DFT results

formula  symmetry  system  functional  remark  result
BaCu5Si2  Immm  -  r2SCAN  -  colour CIELAB (L*) 71; colour CIELAB (a*) 4; colour CIELAB (b*) 1; colour CIELAB (C*) 4
triclinic Hf2TiSe3S3  P1, triclinic  under 4.5 GPa  rVV10  without LO-TO splitting  top optical phonon 322 cm⁻¹
orthorhombic Ca2CuO3  Immm, orthorhombic  -  optB88-vdW  -  energy of formation -2.5 eV per atom
orthorhombic NaPu(CO3)2  Pmc2_1, orthorhombic  -  HSE06  -  calculated least direct gap 3.56 eV